First-principles data

At the r2SCAN+rVV10 with HSE06 band edges level, a F_S center in molybdenite (molybdenum disulfide) in P63/mmc (in the growth environment that most promotes this defect) shows an energy of formation for net charge +1 with the electron chemical potential at the VBM of 0.67 eV, an energy of formation for net charge 0 with the electron chemical potential at the VBM of 1.40 eV and an energy of formation for net charge -1 with the electron chemical potential at the VBM of 2.77 eV.
At the r2SCAN+rVV10 level, Y2ScIn3Te6 in C2/m shows a B_0 of 34 GPa.
At the DFT (r2SCAN) level, strontium germanate in C2/c shows a highest polar longitudinal optical phonon frequency of 888 cm^-1.
At the r2SCAN+U level, Co5AlO8 in R-3m (at 600 K) shows a lattice thermal conductivity along the a axis of 22 W m-1 K-1, a phonon thermal conductivity along b of 22 W m-1 K-1 and a LTC along the c-axis of 21 W m-1 K-1.
According to DFT (PBEsol), hexagonal Mn5Si3 in P63/mcm (remark: in its own antiferromagnetic order) has a magnetic moment of 0.00 μB per atom.
According to r2SCAN+rVV10, HgCd3S4 in Pmn21 has an electron DOS effective mass of 0.13 m_e, a CB effective density of states at 300 K of 1.2e+18 per cm³, an energy separation between the two lowest conduction bands of 1.40 eV, a hole effective mass m_h* of 1.1 m_e, a valence band DOS mass of 1.7 m_e and an effective density of states in the valence band at 300 K of 5.4e+19 per cm³.
According to DFT (LDA), CaSnS2 in P4/mmm has a Voigt–Reuss–Hill shear modulus of 35.96 GPa, a polycrystalline Young's modulus (Hill) of 91.49 GPa, a Poisson's ratio (Hill) of 0.272, an isotropic aggregate V_P of 5.308 km/s, a polycrystalline transverse sound velocity of 2.970 km/s and a θ_D from the mean sound velocity of 347.6 K.
At the r2SCAN+SOC level, mobile holes (h⁺) in Au2B2SeS3 in C2 shows a S (900 K, doping 1e+18 cm⁻³) of 680 μV K⁻¹, a S (900 K, doping 1e+19 cm⁻³) of 483 μV K⁻¹, a S (900 K, doping 1e+20 cm⁻³) of 297 μV K⁻¹ and a S (900 K, doping 1e+21 cm⁻³) of 154 μV K⁻¹.
At the DFT (r2SCAN) level, Ca5VP4 in Pmc21 shows a mean atomic volume of 23.0 Å3/atom.
According to r2SCAN+rVV10, AgAu2GeSe4 in I222 has a Se-site V_zz of 19.3 ×10²¹ V/m² and a η_Q(Se) of 0.85.
According to DFT (r2SCAN), rhombohedral Al4C3 in R-3m has a hole effective mass in the ab plane of 1.4 m_e and a m*_h,∥c of 6.3 m_e.
At the phonons alone in r2SCAN, at 300 K level, Ti4AlBN2 in P63/mmc shows a mean free path of conduction electrons at 300 K with the r2SCAN meta-GGA of 6.4 nm.
According to r2SCAN+U, PbV2(P2O7)2 in P-1 has an electron effective mass of 19.00 m_e.
At the DFT (r2SCAN) level, Rb4K3F8 in C2/m shows a μ_0M_s of 0.031 T and a degree of spin polarisation at the Fermi energy of -97 %.
According to DFT (r2SCAN), La3Rh3Si2 in Pnma has a formation energy from the elements of -0.99 eV per atom.
According to DFT (r2SCAN), MnNiGa2 in P4/mmm has a Mn-site V_zz of 5.05 ×10²¹ V/m², a η_Q(Mn) of 0.00, a magnitude of the Mn quadrupole coupling constant of 40.3 MHz, a Mn NQR frequency ν_NQR (highest line) of 12.1 MHz, a Ni-site V_zz of 1.71 ×10²¹ V/m² and a η_Q(Ni) of 0.00.
According to DFT (r2SCAN), InTa3O9 in P21/m has a hull distance of 55 meV atom⁻¹, a cohesive energy per atom of 6.81 eV per atom, a ρ of 8.49 g/cm³ and a formation energy with SOC of -2.820 eV per atom.
According to DFT (r2SCAN), Sc3HfZr in C2/m has a modulus of elasticity in shear of 36.4 GPa, a tensile modulus of 92.8 GPa, a Poisson's ratio ν of 0.27, a ρ of 5.62 g/cm³, a bulk modulus B of 68.1 GPa and a universal anisotropy of 0.80.
At the DFT (r2SCAN) level, CuNiIO6 in P42nm shows a mean Bader charge on copper atoms of 1.48 e, a mean Bader charge on nickel atoms of 1.45 e, a mean Bader charge on iodine atoms of 3.52 e and a mean Bader charge on oxygen atoms of -1.08 e.
At the DFT (PBEsol) level, BaAg2SiO3Se in Cmm2 (remark: without LO-TO splitting) shows a highest optical phonon frequency at Γ of 930 cm^-1.
At the hybrid DFT (HSE06) level, a neutral V_H center (next to 1 O) in K2H6CoP2O8 in C2/m (calculated in a cell of 38 atoms) (remark: doubtful) shows a computed largest E_g near the Fermi energy of 2.267 eV.
At the r2SCAN+rVV10 level, CsNaCdS2 in I-4m2 shows a mean atomic volume of 27.3 Å3/atom.
According to GFN1-xTB (tight binding), AlB4P3As2 in R3m has a computed min. direct gap of 0.585 eV.
At the DFT (r2SCAN) level, barium carbide in C2/c shows a square root of the per-axis mean-square displacement (MSD) of Ba at 0 K of 0.043 Å and a square root of the per-axis mean-square displacement (MSD) of C at 0 K of 0.084 Å.
According to DFT (r2SCAN), the (010) HgIn14Ge6S28 surface in P-1 has a surface energy σ of 0.29 J/m².
At the DFT (r2SCAN) level, Ba2PtAu6Bi in C2/m shows a Ba-site V_zz of 3.67 ×10²¹ V/m², a η_Q(Ba) of 0.63, a magnitude of the Ba quadrupole coupling constant of 20.9 MHz, a Ba NQR frequency ν_NQR (highest line) of 11.1 MHz, a Bi-site V_zz of 58.1 ×10²¹ V/m² and a η_Q(Bi) of 0.79.
At the r2SCAN with HSE06 band edges level, an O_i center in high-barium disilicate (in the growth environment that most promotes this defect) shows an energy of formation for net charge +1 with the electron chemical potential at the VBM of 1.12 eV, an energy of formation for net charge 0 with the electron chemical potential at the VBM of 2.51 eV, an energy of formation for net charge -1 with the electron chemical potential at the VBM of 5.50 eV and an energy of formation for net charge -2 with the electron chemical potential at the VBM of 8.77 eV.
According to DFT (r2SCAN), Zr5C3N2 in R-3m has an electron–phonon mass-enhancement parameter λ of 0.39, a proportion of the total e-ph coupling strength λ carried by the three lowest-lying branches of 9 %, a critical temperature for superconductivity of 0.61 K, an anisotropic superconducting transition temperature of 0.61 K, a critical temperature T_c estimated with McMillan's equation of 0.72 K and an Allen-Dynes superconducting critical temperature of 0.73 K.
According to r2SCAN shifted to the HSE06 gap, Ca2LaSbO6 in R-3 has a direct-transition absorption onset at α = 1 × 10⁴ cm⁻¹ of 6.05 eV, a computed absorption threshold measured from the band-gap energy of 0.41 eV, a direct-transition absorption onset at α = 10 × 10⁴ cm⁻¹ of 6.22 eV, a direct optical absorption coefficient α at λ = 589 nm of 0.00 per μm and an ideal PCE at 0.5 μm absorber thickness (direct transitions only) of 0.0 %.
At the DFT (r2SCAN) level, BaLaZnRuO6 in P1 shows a hull distance of 20 meV atom⁻¹, a cohesive energy per atom of 5.43 eV per atom and a ρ of 6.99 g/cm³.
At the DFT (r2SCAN) level, Ca2Zn2GeSi in P-6m2 shows a Ca 3d projected DOS at the Fermi level (states/eV per Ca atom) of 0.18, a Zn 3d projected DOS at the Fermi level (states/eV per Zn atom) of 0.002, a Ge 4s projected DOS at the Fermi level (states/eV per Ge atom) of 0.001, a Ge 4p projected DOS at the Fermi level (states/eV per Ge atom) of 0.063 and a Si 3p projected DOS at the Fermi level (states/eV per Si atom) of 0.051.
At the r2SCAN+rVV10 level, C8H10N6O2 in P21/c shows a m_h at 9° to [100] of 1.9 m_e and a hole effective mass at 9° from the c* axis of 7.8 m_e.